First-principles data

Sc2Ir3In (P-3m1, No. 164) was studied in r²SCAN, where its Sc 3d projected DOS at the Fermi level (states/eV per Sc atom) equals 0.073, its Ir 5d projected DOS at the Fermi level (states/eV per Ir atom) equals 0.070, its In 5s projected DOS at the Fermi level (states/eV per In atom) equals 0.002 and its In 5p projected DOS at the Fermi level (states/eV per In atom) equals 0.028.